DFT results

At the r²SCAN level, rhombohedral Fe1 Ni1 Sb2 Ti2 (space group #160) shows a frequency of the most intense IR-active phonon of 271 cm^-1, an I_IR of the strongest band of 2834 km/mol, a total infrared intensity of 4689 km/mol and a wavenumber of the highest-lying longitudinal polar phonon of 338 cm^-1.
According to r²SCAN, rhombohedral Nb1 Sn2 Ta4 (space group #166) has an unscreened free-carrier plasma energy ħω_p of 3.39 eV, a smallest principal Drude plasma energy ħω_p of 3.29 eV, an energy of the lowest-lying plasmon of 19.45 eV, a solar energy absorption of an opaque layer of 44 %, a visible light transmission (VLT) through a 10 nm film of 22 % and a hyperbolic spectral bandwidth Δ(ħω) of 0.00 eV.
At the r2SCAN+rVV10 level, hexagonal Zr(10-10)/ε-ZnO2H2(101) (remark: this method failed a lab check: work of separation) shows a separation work of 2.83 J m⁻².
At the HSE06 level, Dy2O2(CO3) (space group Cmcm) (remark: 4f levels left out) shows a calculated minimum vertical gap between the valence and conduction bands of 6.04 eV.
At the PBEsol level, trigonal La2 Lu1 O6 Sc1 (11-20) (space group #156) (slab thickness = 7.4 Å) shows a surface ionization energy of 4.22 eV.
At the r²SCAN level, rhombohedral S1 Se4 Zn5 (space group #160) shows an rms thermal displacement of Zn atoms parallel to c at 298 K of 0.111 Å, a 298 K rms displacement ⟨u_⊥c²⟩^(1/2) of zinc atoms of 0.111 Å, an rms thermal displacement of Se atoms parallel to c at 298 K of 0.095 Å, a 298 K rms displacement ⟨u_⊥c²⟩^(1/2) of selenium atoms of 0.096 Å, an rms thermal displacement of S atoms parallel to c at 298 K of 0.094 Å and a 298 K rms displacement ⟨u_⊥c²⟩^(1/2) of sulfur atoms of 0.093 Å.
According to r2SCAN+rVV10, LiIn3As2Se2 (space group P-4m2) has a calculated band gap of 0.79 eV.
At the r2SCAN + SOC level, electrons in La2O(CN2)2 (space group C2/c) shows a max. power factor/τ (T = 300 K) of 11 ×10¹⁰ W/(m K² s), a max. power factor/τ (T = 600 K) of 21 ×10¹⁰ W/(m K² s) and a max. power factor/τ (T = 900 K) of 24 ×10¹⁰ W/(m K² s).